Simulation summary

CsTlCeBr6 in P-31c, no. 163
functional: r2SCAN+rVV10 shifted to the HSE06 gap
calculated E_onset − Eg: 0.12 eV
lowest photon energy with direct absorption coefficient α_dir ≥ 10 μm⁻¹: 2.39 eV
direct optical absorption coefficient α at λ = 589 nm: 0.00 per μm
ideal solar cell efficiency for a 0.5 μm thick absorber with direct absorption only: 14.6 %

Tl2AcBiS4 in P2/m
functional: r2SCAN shifted to the HSE06 gap + spin-orbit coupling
calculated E_onset − Eg: 0.48 eV
lowest photon energy with direct absorption coefficient α_dir ≥ 10 μm⁻¹: 2.00 eV
direct optical absorption coefficient α at λ = 589 nm: 12 per μm
ideal solar cell efficiency for a 0.5 μm thick absorber with direct absorption only: 16.0 %

Sc2Ti2O5S2 in I4/mmm, no. 139
functional: r2SCAN shifted to the HSE06 gap
calculated E_onset − Eg: 1.14 eV
lowest photon energy with direct absorption coefficient α_dir ≥ 10 μm⁻¹: 3.11 eV
direct optical absorption coefficient α at λ = 589 nm: 0.26 per μm
ideal solar cell efficiency for a 0.5 μm thick absorber with direct absorption only: 11.3 %

ZrSeS2 in P21/m
functional: r2SCAN+rVV10 shifted to the HSE06 gap
calculated E_onset − Eg: 0.50 eV
lowest photon energy with direct absorption coefficient α_dir ≥ 10 μm⁻¹: 2.45 eV
direct optical absorption coefficient α at λ = 589 nm: 8.2 per μm
ideal solar cell efficiency for a 0.5 μm thick absorber with direct absorption only: 18.9 %

KBiP2S7 in P21/c
functional: r2SCAN shifted to the HSE06 gap + spin-orbit coupling
calculated E_onset − Eg: 0.08 eV
lowest photon energy with direct absorption coefficient α_dir ≥ 10 μm⁻¹: 2.77 eV
direct optical absorption coefficient α at λ = 589 nm: 0.00 per μm
ideal solar cell efficiency for a 0.5 μm thick absorber with direct absorption only: 9.3 %

MnCrGeO6 in P4_2nm, no. 102
functional: r2SCAN+U shifted to the HSE06 gap
calculated E_onset − Eg: 0.11 eV
lowest photon energy with direct absorption coefficient α_dir ≥ 10 μm⁻¹: 2.33 eV
direct optical absorption coefficient α at λ = 589 nm: 0.00 per μm
ideal solar cell efficiency for a 0.5 μm thick absorber with direct absorption only: 15.8 %

CsKTi2Br8 in P-1, no. 2
functional: r2SCAN+U+rVV10 shifted to the HSE06 gap
calculated E_onset − Eg: 0.16 eV
lowest photon energy with direct absorption coefficient α_dir ≥ 10 μm⁻¹: 4.35 eV
direct optical absorption coefficient α at λ = 589 nm: 0.00 per μm
ideal solar cell efficiency for a 0.5 μm thick absorber with direct absorption only: 4.5 %

SrCuH3 in Cmc2_1, no. 36
functional: r2SCAN shifted to the HSE06 gap
calculated E_onset − Eg: 0.57 eV
lowest photon energy with direct absorption coefficient α_dir ≥ 10 μm⁻¹: 3.16 eV
direct optical absorption coefficient α at λ = 589 nm: 0.040 per μm
ideal solar cell efficiency for a 0.5 μm thick absorber with direct absorption only: 10.1 %

CsLa2AgSe4 in Cmcm, no. 63
functional: r2SCAN+rVV10 shifted to the HSE06 gap
calculated E_onset − Eg: 0.92 eV
lowest photon energy with direct absorption coefficient α_dir ≥ 10 μm⁻¹: 3.25 eV
direct optical absorption coefficient α at λ = 589 nm: 0.00 per μm
ideal solar cell efficiency for a 0.5 μm thick absorber with direct absorption only: 9.3 %

Rb2Y2TeS3 in P3m1
functional: r2SCAN+rVV10 shifted to the HSE06 gap
calculated E_onset − Eg: 0.95 eV
lowest photon energy with direct absorption coefficient α_dir ≥ 10 μm⁻¹: 3.01 eV
direct optical absorption coefficient α at λ = 589 nm: 0.00 per μm
ideal solar cell efficiency for a 0.5 μm thick absorber with direct absorption only: 5.2 %

CsBePuS3 in P21/m
functional: r2SCAN+rVV10 shifted to the HSE06 gap
calculated E_onset − Eg: 0.00 eV
lowest photon energy with direct absorption coefficient α_dir ≥ 10 μm⁻¹: 2.51 eV
direct optical absorption coefficient α at λ = 589 nm: 0.00 per μm
ideal solar cell efficiency for a 0.5 μm thick absorber with direct absorption only: 15.5 %

Ag2NpO4 in C2/m
functional: r2SCAN shifted to the HSE06 gap
calculated E_onset − Eg: 0.06 eV
lowest photon energy with direct absorption coefficient α_dir ≥ 10 μm⁻¹: 2.74 eV
direct optical absorption coefficient α at λ = 589 nm: 0.00 per μm
ideal solar cell efficiency for a 0.5 μm thick absorber with direct absorption only: 10.9 %

Tl3La2DySe6 in C2/m, no. 12
functional: r2SCAN+rVV10 shifted to the HSE06 gap
remark: 4f levels left out
calculated E_onset − Eg: 0.98 eV
lowest photon energy with direct absorption coefficient α_dir ≥ 10 μm⁻¹: 3.50 eV
direct optical absorption coefficient α at λ = 589 nm: 0.00 per μm
ideal solar cell efficiency for a 0.5 μm thick absorber with direct absorption only: 4.3 %

C16H8F4I2N2O2 in P-1, no. 2
functional: r2SCAN+rVV10 shifted to the HSE06 gap
calculated E_onset − Eg: 0.00 eV
lowest photon energy with direct absorption coefficient α_dir ≥ 10 μm⁻¹: 2.57 eV
direct optical absorption coefficient α at λ = 589 nm: 0.00 per μm
ideal solar cell efficiency for a 0.5 μm thick absorber with direct absorption only: 11.9 %

ZnTeO4 in Pbcn, no. 60
functional: r2SCAN shifted to the HSE06 gap
calculated E_onset − Eg: 0.53 eV
lowest photon energy with direct absorption coefficient α_dir ≥ 10 μm⁻¹: 3.99 eV
direct optical absorption coefficient α at λ = 589 nm: 0.00 per μm
ideal solar cell efficiency for a 0.5 μm thick absorber with direct absorption only: 5.8 %

YZnPS in R-3m, no. 166
functional: r2SCAN+rVV10 shifted to the HSE06 gap
calculated E_onset − Eg: 0.92 eV
lowest photon energy with direct absorption coefficient α_dir ≥ 10 μm⁻¹: 3.04 eV
direct optical absorption coefficient α at λ = 589 nm: 0.018 per μm
ideal solar cell efficiency for a 0.5 μm thick absorber with direct absorption only: 6.1 %